With r2SCAN and HSE06, we obtain for Ba3O9Ru2Sr in No. 15 a static permittivity of 23.
Calculations on CsSeTeY in No. 160 with DFT-PBEsol yield a static permittivity of 13.
With DFT (LDA), we obtain for bunsenite (nickel oxide) a static permittivity of 47. Measurements on it find a static permittivity of 12 (298 K, above 100 kHz).
Calculations on AlAs2Ga2P in No. 119 (uniaxial [100] strain of +1%) with DFT (r2SCAN) yield a static permittivity of 12.
With PBE0, we obtain for rock-salt rubidium iodide a static permittivity of 5. Measurements on it find a static permittivity of 4.94 (rock salt).
With DFT (r2SCAN), we obtain for Nb2O23Rb4Si8 in No. 2 a static permittivity of 9.
With DFT (r2SCAN), we obtain for LiMo2O5(AsO4) in Pmmn a static permittivity of 8.
With r2SCAN and r2SCAN+rVV10, we obtain for Cd2MgSe4Zn in No. 82 a static permittivity of 9.
Calculations on La6MoO12 in No. 148 with r2SCAN+D3(BJ) yield a static permittivity of 29.
Calculations on c-indium oxide (+2.4% biaxial strain parallel to (001), zero out-of-plane strain) with DFT (r2SCAN) yield a static permittivity of 12.
Calculations on Li2O7P2Pd in No. 74 with DFT (r2SCAN) yield a static permittivity of 5.
Calculations on CCuNS in No. 186 with DFT-PBEsol yield a static permittivity of 6.
Calculations on BrClFr in No. 12 (at 3 GPa) with DFT (r2SCAN) yield a static permittivity of 8.